Calculated properties

amorphous Al$_{0.49}$Si$_{0.32}$P$_{0.19}$O$_{1.85}$ | r²SCAN+rVV10 (remark: a learned potential made the glass) | phonon entropy at 300 K 1.70 k_B per atom | zero-point energy (ZPE) 100 meV atom⁻¹
amorphous Se$_{0.34}$Ge$_{0.27}$Ag$_{0.2}$Ga$_{0.19}$ | r²SCAN+rVV10 (remark: a learned potential made the glass) | phonon entropy at 300 K 4.94 k_B per atom | zero-point energy (ZPE) 25.0 meV atom⁻¹
amorphous Ti56Al44 oxide | r²SCAN+rVV10 (remark: a learned potential made the glass) | phonon entropy at 300 K 1.82 k_B per atom | zero-point energy (ZPE) 81.9 meV atom⁻¹
amorphous Zn$_{0.75}$Si$_{0.25}$O$_{1.25}$ | r²SCAN+rVV10 (remark: a learned potential made the glass) | phonon entropy at 300 K 2.49 k_B per atom | zero-point energy (ZPE) 72.6 meV atom⁻¹
amorphous Fe$_{0.48}$Y$_{0.19}$Co$_{0.17}$Ga$_{0.16}$ | DFT (r2SCAN) (remark: a learned potential made the glass) | phonon entropy at 300 K 4.03 k_B per atom | zero-point energy (ZPE) 31.4 meV atom⁻¹
amorphous Fe$_{0.57}$B$_{0.2}$Nb$_{0.13}$Co$_{0.1}$ | DFT (r2SCAN) (remark: a learned potential made the glass) | phonon entropy at 300 K 3.12 k_B per atom | zero-point energy (ZPE) 47.4 meV atom⁻¹
amorphous Ti39Zr32W29 | DFT (r2SCAN) (remark: a learned potential made the glass; some cells are partly ordered) | phonon entropy at 300 K 4.38 k_B per atom | zero-point energy (ZPE) 28.3 meV atom⁻¹
amorphous Mo$_{0.5}$Si$_{0.32}$Ta$_{0.18}$ | DFT (r2SCAN) (remark: a learned potential made the glass) | phonon entropy at 300 K 3.51 k_B per atom | zero-point energy (ZPE) 40.0 meV atom⁻¹
amorphous Zr$_{0.55}$Si$_{0.36}$Ta$_{0.09}$O$_{2.04}$ | r²SCAN+rVV10 (remark: a learned potential made the glass) | phonon entropy at 300 K 2.09 k_B per atom | zero-point energy (ZPE) 81.3 meV atom⁻¹
amorphous Zr$_{0.59}$Y$_{0.31}$Ta$_{0.1}$O$_{1.9}$ | r²SCAN+rVV10 (remark: a learned potential made the glass) | phonon entropy at 300 K 2.35 k_B per atom | zero-point energy (ZPE) 66.2 meV atom⁻¹
amorphous tantalum-tungsten-silicon-carbon (40 at.% Ta, 40 at.% W, 10 at.% Si and 10 at.% C) | DFT (r2SCAN) (remark: a learned potential made the glass) | phonon entropy at 300 K 4.03 k_B per atom | zero-point energy (ZPE) 36.8 meV atom⁻¹
amorphous In62Hf30Sn8 oxide | r²SCAN+rVV10 (remark: a learned potential made the glass) | phonon entropy at 300 K 2.62 k_B per atom | zero-point energy (ZPE) 62.6 meV atom⁻¹